First-principles data

The 121Sb Mössbauer effect in Ca5Sb2As2 (space group Cmce) was studied in r²SCAN+rVV10, where its Sb isomer shift δ (vs. InSb) equals 0.89 mm/s, its quadrupole coupling eQV_zz at the Sb site equals -20.13 mm/s, its Sb-site V_zz equals 45.9 ×10²¹ V/m² and its asymmetry parameter of the electric field gradient at Sb equals 0.08.

Within r2SCAN, the 121Sb Mössbauer spectrum of Ti2CSb (space group R-3m) is found to have a Sb isomer shift δ (vs. InSb) of -0.42 mm/s, a quadrupole coupling eQV_zz at the Sb site of 12.14 mm/s, a Sb-site V_zz of -27.7 ×10²¹ V/m² and an asymmetry parameter of the electric field gradient at Sb of 0.00.

The 121Sb Mössbauer effect in L10 silver antimony telluride was studied in r²SCAN+rVV10, where its Sb isomer shift δ (vs. InSb) equals -4.15 mm/s and its quadrupole coupling eQV_zz at the Sb site equals 0.43 mm/s.

The 121Sb Mössbauer effect in silver antimony sulfide (AgSbS2) (space group P2/c) was studied in r2SCAN, where its Sb isomer shift δ (vs. InSb) equals -5.13 mm/s, its quadrupole coupling eQV_zz at the Sb site equals 9.81 mm/s, its Sb-site V_zz equals -22.4 ×10²¹ V/m² and its asymmetry parameter of the electric field gradient at Sb equals 0.63.

The 121Sb Mössbauer effect in SbAsTeSe2 (space group R3m) was studied in r²SCAN+rVV10, where its Sb isomer shift δ (vs. InSb) equals -7.12 mm/s, its quadrupole coupling eQV_zz at the Sb site equals 0.04 mm/s, its Sb-site V_zz equals -0.083 ×10²¹ V/m² and its asymmetry parameter of the electric field gradient at Sb equals 0.00.

Within r²SCAN+rVV10, the 121Sb Mössbauer spectrum of LaGeSb (space group Cmcm) is found to have a Sb isomer shift δ (vs. InSb) of -0.97 mm/s, a quadrupole coupling eQV_zz at the Sb site of 17.54 mm/s, a Sb-site V_zz of -40.0 ×10²¹ V/m² and an asymmetry parameter of the electric field gradient at Sb of 0.15.

The 121Sb Mössbauer effect in Nb6RhSb (space group Pm-3) was studied in r2SCAN, where its Sb isomer shift δ (vs. InSb) equals 3.04 mm/s and its quadrupole coupling eQV_zz at the Sb site equals 0.00 mm/s.

The 121Sb Mössbauer effect in BaPd2InSb (space group P4/nmm) was studied in r2SCAN, where its Sb isomer shift δ (vs. InSb) equals 1.00 mm/s, its quadrupole coupling eQV_zz at the Sb site equals -2.53 mm/s, its Sb-site V_zz equals 5.78 ×10²¹ V/m² and its asymmetry parameter of the electric field gradient at Sb equals 0.00.

The 121Sb Mössbauer effect in Ca2Rh4Sn3Sb (space group P-4m2) was studied in r2SCAN, where its Sb isomer shift δ (vs. InSb) equals 1.67 mm/s, its quadrupole coupling eQV_zz at the Sb site equals 5.80 mm/s, its Sb-site V_zz equals -13.2 ×10²¹ V/m² and its asymmetry parameter of the electric field gradient at Sb equals 0.00.

Within r²SCAN+rVV10, the 121Sb Mössbauer effect in Sn2BiSb2 (space group R-3m) is found to have a Sb isomer shift δ (vs. InSb) of -1.46 mm/s, a quadrupole coupling eQV_zz at the Sb site of -1.67 mm/s, a Sb-site V_zz of 3.82 ×10²¹ V/m² and an asymmetry parameter of the electric field gradient at Sb of 0.00.

The 121Sb Mössbauer effect in Na3Ba2YbBiSb2 (space group Amm2) was studied in r²SCAN+rVV10, where its Sb isomer shift δ (vs. InSb) equals 1.30 mm/s, its quadrupole coupling eQV_zz at the Sb site equals -1.16 mm/s, its Sb-site V_zz equals 2.65 ×10²¹ V/m² and its asymmetry parameter of the electric field gradient at Sb equals 0.39.

The 121Sb Mössbauer effect in SrCuSbS3 (space group P2_1/m) was studied in r2SCAN, where its Sb isomer shift δ (vs. InSb) equals -9.19 mm/s, its quadrupole coupling eQV_zz at the Sb site equals 2.32 mm/s, its Sb-site V_zz equals -5.29 ×10²¹ V/m² and its asymmetry parameter of the electric field gradient at Sb equals 0.23.

Within r2SCAN, the 121Sb Mössbauer spectrum of K2Al2Sb2O7 (space group P-3m1) is found to have a Sb isomer shift δ (vs. InSb) of -0.93 mm/s, a quadrupole coupling eQV_zz at the Sb site of 15.17 mm/s, a Sb-site V_zz of -34.6 ×10²¹ V/m² and an asymmetry parameter of the electric field gradient at Sb of 0.00.

Within r2SCAN, the 121Sb Mössbauer spectrum of Sr2TmSbO6 (space group P21/c) is found to have a Sb isomer shift δ (vs. InSb) of 8.47 mm/s, a quadrupole coupling eQV_zz at the Sb site of -0.31 mm/s, a Sb-site V_zz of 0.71 ×10²¹ V/m² and an asymmetry parameter of the electric field gradient at Sb of 0.79.

The 121Sb Mössbauer effect in TlZnSbSe3 (space group P2_1/m) was studied in r²SCAN+rVV10, where its Sb isomer shift δ (vs. InSb) equals -7.34 mm/s, its quadrupole coupling eQV_zz at the Sb site equals 3.50 mm/s, its Sb-site V_zz equals -7.99 ×10²¹ V/m² and its asymmetry parameter of the electric field gradient at Sb equals 0.09.

Within r2SCAN, the 121Sb Mössbauer effect in Sc2SbN (space group P4/nmm) is found to have a Sb isomer shift δ (vs. InSb) of 1.12 mm/s, a quadrupole coupling eQV_zz at the Sb site of -0.83 mm/s, a Sb-site V_zz of 1.90 ×10²¹ V/m² and an asymmetry parameter of the electric field gradient at Sb of 0.00.

Within r²SCAN+rVV10, the 121Sb Mössbauer spectrum of Nd2Sb (space group I4/mmm) is found to have a Sb isomer shift δ (vs. InSb) of 1.65 mm/s.

The 121Sb Mössbauer effect in Zn6Sb (space group P4/mmm) was studied in r2SCAN, where its Sb isomer shift δ (vs. InSb) equals -1.19 mm/s, its quadrupole coupling eQV_zz at the Sb site equals -6.57 mm/s, its Sb-site V_zz equals 15.0 ×10²¹ V/m² and its asymmetry parameter of the electric field gradient at Sb equals 0.00.

The 121Sb Mössbauer spectrum of Sc5AlSb2 (space group I4/mcm) was studied in r2SCAN, where its Sb isomer shift δ (vs. InSb) equals 1.82 mm/s, its quadrupole coupling eQV_zz at the Sb site equals 4.94 mm/s, its Sb-site V_zz equals -11.3 ×10²¹ V/m² and its asymmetry parameter of the electric field gradient at Sb equals 0.87.

The 121Sb Mössbauer effect in Ag4AuSb (space group Pm) was studied in r2SCAN, where its Sb isomer shift δ (vs. InSb) equals -2.69 mm/s, its quadrupole coupling eQV_zz at the Sb site equals -4.28 mm/s, its Sb-site V_zz equals 9.75 ×10²¹ V/m² and its asymmetry parameter of the electric field gradient at Sb equals 0.37.

Within r2SCAN, the 121Sb Mössbauer effect in SrLaNi2Sb2 (space group P-3m1) is found to have a Sb isomer shift δ (vs. InSb) of 2.02 mm/s, a quadrupole coupling eQV_zz at the Sb site of 2.49 mm/s, a Sb-site V_zz of -5.69 ×10²¹ V/m² and an asymmetry parameter of the electric field gradient at Sb of 0.00.

Within r²SCAN+rVV10, the 121Sb Mössbauer effect in Na2CrSbTe4 (space group P2/m) is found to have a Sb isomer shift δ (vs. InSb) of -6.94 mm/s, a quadrupole coupling eQV_zz at the Sb site of -1.16 mm/s, a Sb-site V_zz of 2.64 ×10²¹ V/m² and an asymmetry parameter of the electric field gradient at Sb of 0.17.

Within r2SCAN, the 121Sb Mössbauer effect in Mg14FeSb (space group P-6m2) is found to have a Sb isomer shift δ (vs. InSb) of -0.84 mm/s, a quadrupole coupling eQV_zz at the Sb site of -1.77 mm/s and an asymmetry parameter of the electric field gradient at Sb of 0.09.

The 121Sb Mössbauer spectrum of V6GaSb (space group Pm-3) was studied in r2SCAN, where its Sb isomer shift δ (vs. InSb) equals 3.38 mm/s, its quadrupole coupling eQV_zz at the Sb site equals -0.24 mm/s, its Sb-site V_zz equals 0.54 ×10²¹ V/m² and its asymmetry parameter of the electric field gradient at Sb equals 0.27.

The 121Sb Mössbauer effect in Ra2SbI (space group R-3m) was studied in r²SCAN+rVV10, where its Sb isomer shift δ (vs. InSb) equals 1.13 mm/s, its quadrupole coupling eQV_zz at the Sb site equals -1.88 mm/s, its Sb-site V_zz equals 4.28 ×10²¹ V/m² and its asymmetry parameter of the electric field gradient at Sb equals 0.00.